First-principles data

1. Pt$_4$HfSe$_9$Te [P3m1]: rVV10 cell volume V 347.6 Å³, number of atoms in the cell 15
2. GeC$_2$O$_4$ [C2/c]: rVV10 cell volume V (Z = 4) 363.1 Å³
3. Ni2SiTe4 [P21/m]: r2SCAN+rVV10 cell volume V (14 atoms) 343.0 Å³
4. SiHBr$_3$ [P6$_3$]: HSE06+D3 cell volume V 330.4 Å³, number of formula units Z 2
5. hexagonal GaPtMn: AM05 cell volume V (6 atoms) 85.56 Å³
6. Ti$_2$SrH$_6$ [P2$_1$/c]: r2SCAN meta-GGA cell volume V (72 atoms) 727.2 Å³
7. AgCd [I4$_1$/amd]: r2SCAN meta-GGA cell volume V 149.8 Å³, number of atoms in the cell 8, volume per atom 18.72 Å³
8. U3N5 [P21/c]: r2SCAN meta-GGA cell volume V 916.5 Å³, number of atoms in the cell 64, volume per atom 14.32 Å³
9. Cu6Fe2SnS8 [P-4m2]: r2SCAN meta-GGA cell volume V 304.8 Å³, number of formula units Z 1
10. SrScP$_2$O$_8$ [C2/m]: r2SCAN meta-GGA cell volume V (24 atoms) 331.0 Å³
11. Zr2C [P-3m1]: PET-OMAD-S (machine-learned potential) cell volume V (3 atoms) 50.79 Å³
12. tetragonal perovskite PbBaO$_3$: DFT (PBEsol) cell volume V (20 atoms) 312.7 Å³, volume per atom 15.63 Å³